{"compound": "Co4Ta5P4", "space_group": "I4/m, #87", "method": "GGA-PBE", "volume of the conventional unit cell (26 atoms) [Å³]": 345.3, "volume per atom [Å³]": 13.28}
{"compound": "Zn3Ti9CN2", "space_group": "P-3m1, #164", "method": "MACE-MPA-0 (machine-learned potential)", "unit cell volume (Z = 1) [Å³]": 207.3, "volume per atom [Å³]": 13.82}
{"compound": "chalcopyrite copper indium sulfide", "space_group": "I-42d, #122", "method": "WC", "unit-cell volume (16 atoms) [Å³]": 339.5, "volume per atom [Å³]": 21.22}
{"compound": "MoNi2P3", "space_group": "P-6m2", "method": "r²SCAN", "unit cell volume (Z = 1) [Å³]": 78.18}
{"compound": "Sr3Mn2P2F4", "space_group": "I4/mmm", "method": "r²SCAN", "volume of the unit cell (22 atoms) [Å³]": 389.6, "volume per atom [Å³]": 17.71}
{"compound": "L21 AlRu2Nb", "method": "PET-OMAD-S (machine-learned potential)", "unit cell volume [Å³]": 229.6, "number of formula units Z": 4}
{"compound": "SiSTe", "space_group": "R-3m, #166", "method": "rev-vdW-DF2", "volume of the unit cell (hexagonal axes) [Å³]": 412.5, "number of atoms in the cell": 18, "volume per atom [Å³]": 22.91}
{"compound": "L10 MnIr", "space_group": "P4/mmm", "method": "r²SCAN", "cell volume (2 atoms) [Å³]": 27.10}
{"compound": "W2VTa", "space_group": "P4/mmm, #123", "method": "GGA-PBE", "conventional cell volume [Å³]": 63.82, "number of atoms in the cell": 4}
{"compound": "NaZn3C4O12", "space_group": "R32, #155", "method": "r²SCAN", "volume of the unit cell (hexagonal axes) [Å³]": 610.2, "number of atoms in the cell": 60}
{"compound": "NbScMg2O6", "space_group": "P4/mmm, #123", "method": "GGA-PBE", "cell volume (10 atoms) [Å³]": 127.4, "volume per atom [Å³]": 12.74}
{"compound": "K2O2", "space_group": "Cmce", "method": "PET-OMat (a learned potential that was trained on PBE), at its own relaxed structure and not DFT's", "unit-cell volume [Å³]": 316.0, "number of atoms in the cell": 16, "volume per atom [Å³]": 19.75}